Computed values

| compound | space group | system | theory | remark | result |
|---|---|---|---|---|---|
| Li2WO4-IV | C2/c | at 300 K | r²SCAN | - | frequency below which heat is carried (50%) 51 cm-1; frequency below which heat is carried (90%) 246 cm-1 |
| hexagonal Y3Mg3CuAgGa | P-6, hexagonal | - | r²SCAN | - | permittivity at 633 nm (ε1) -8.5; permittivity at 633 nm (ε2) 19 |
| monoclinic Ge4SSe3 | Pm, monoclinic | - | LDA | - | hole mass (harmonic mean over directions) 1.442 m_e |
| tetragonal Bi2MgO6 | P4_2/mnm, tetragonal | vacancy on the Mg sublattice, assuming phase equilibrium with the bulk decomposition products | r²SCAN with HSE06 band edges | further charges may be stable | formation energy with Fermi level in mid gap 3.26 eV |
| monoclinic SnAsSe4 | C2/m, monoclinic | - | r²SCAN+rVV10 | - | elastic constant (C46) -10.5 GPa |
| tetragonal PdN2F14 | I4/m, tetragonal | (001) plane strained biaxially by +1.5% | HSE06+D3 | - | strain normal to the (001) plane -2.077 % |
| monoclinic Sr2Bi2O2Te3 | C2/m, monoclinic | - | GGA-PBEsol | - | bulk modulus 35 GPa |
| Cd2HfZn3 | P4/mmm | - | WC | - | density of states within about 0.2 eV of the Fermi level 0.312 states/eV per atom |